C15H15NO (space group #4) | r2SCAN+rVV10 | hole effective mass along [010]: 9.2 m0 | effective hole mass 13° away from the [101] direction: 12 m0 | effective hole mass 2° away from the [10−1] direction: 22 m0
α-ruthenocene (C10H10Ru), +3% [100]/[001] shear strain | r2SCAN50 | calculated smallest direct gap: 8.436 eV
Ni2Sc3Si4 (space group #12) | r²SCAN | avg. Im ε_inter for λ from 800 to 2500 nm: 28
GaSc3O (space group #63) | r²SCAN (remark: without LO-TO splitting) | top zone-centre optical mode: 399 1/cm
Sr2Cu2CoO2Se2 (space group I4/mmm), (101) surface, ending in half a plane of Sr over O and, on the other side, ending in half a plane of Sr over Cu | r²SCAN | surface energy γ̄ (mean of top and bottom surfaces): 0.86 J m⁻² | offset of occupied surface levels above the VB edge: 0.35 eV | depth of empty surface states below the conduction band minimum: 0.15 eV | mean tensile surface stress τ (in-plane average): 0.5 N/m
V3O2F6 (space group #2) | r2SCAN+U | electron mass 22° off the a-axis: 4.0 m0 | effective mass of electrons at an angle of 19° to [1−10]: 9.4 m0 | electron effective mass me* at 5° from the (001) normal: 48 m0
thallium(0001) bonded to ζ-Fe2N-structured dimolybdenum carbide (110) | r2SCAN+rVV10 | separation work: 2.07 J m⁻² | work of adhesion (capped at twice the metal surface energy): 0.94 J m⁻² | equilibrium contact angle: 0 ° | interfacial distance: 1.89 angstrom
SnMgSb2 (space group #122), holes | HSE06 with spin–orbit coupling | peak thermoelectric power factor per relaxation time at 300 K: 5.0 ×10¹⁰ W/(m K² s) | peak thermoelectric power factor per relaxation time at 600 K: 15 ×10¹⁰ W/(m K² s) | peak thermoelectric power factor per relaxation time at 900 K: 28 ×10¹⁰ W/(m K² s)